Simulation summary

We ran hybrid DFT (HSE06) on Ti3Au2In (P4/mmm, #123) (at 16 GPa) (remark: doubtful) and found that its cell volume per atom is 16.0 Å³ per atom.